Calculated properties

1T-NbS2 (under uniaxial strain of -0.5% in the [0001] direction) was studied in r²SCAN+rVV10, where its density of states within about 0.2 eV of the Fermi level equals 0.595 states/eV per atom and its mean Fermi velocity equals 4.569 10⁵ m/s.
Within HSEsol, a (001)-oriented film of CrAl12 (≈8 Å thick, Al → Ga substitution at the outermost Al sites) (remark: doubtful) is found to have a density of states within about 0.2 eV of the Fermi level of 0.334 states/eV per atom and a largest spin moment on one atom of 3.009 μB.
Within SG4, AgPt2CoAl4 (Cmmm) is found to have a density of states within about 0.2 eV of the Fermi level of 0.367 states/eV per atom.
InGa2 (I4/mmm) was studied in DFT-LDA, where its density of states within about 0.2 eV of the Fermi level equals 0.402 states/eV per atom and its mean Fermi velocity equals 13.59 10⁵ m/s.